| Crystal | Symmetry | Case | Functional | Remark | Result |
|---|---|---|---|---|---|
| AgTi2S4 | Fd-3m | - | DFT-r2SCAN | - | magnetization M 0.13 μB per atom |
| Co4Al4GaGe | No. 164 | superlattice period 2 + 2 | SevenNet-l3i5 (machine-learned potential) | - | V/N 13.6 Å^3/atom |
| BiPt3O8 | No. 186 | at T = 600 K | DFT-r2SCAN | metallic, and in good metals electrons carry most of the heat; the lattice part leaves out scattering by electrons, so may be too high | phononic part of the thermal conductivity for heat flow along the crystallographic a axis 9.0 W/m-K; lattice thermal conductivity along [010] 9.0 W/m-K; c-axis lattice thermal conductivity 2.5 W/m-K |
| Ca2Pt4Zn3 | Cmce | - | DFT-r2SCAN | - | L* value 80; CIELAB a* 0.00; yellowness (b*) 3; chroma C* 3 |